Simulation summary

Compound & Symmetry & Theory & Maximum effective transverse piezoelectric stress constant of a clamped thin film [C/m²] & Energy-harvesting figure of merit FOM_max [GPa] \\
\hline
Rb2Be2Si2O7 & Pnn2 & r²SCAN & 0.04 & 0.03 \\